Task: estimate the r2SCAN+rVV10 result for VO3H (space group P21/m, monoclinic).
Answer: unit cell volume 311.1 Å³, number of atoms in the cell 30 and volume per atom 10.37 Å³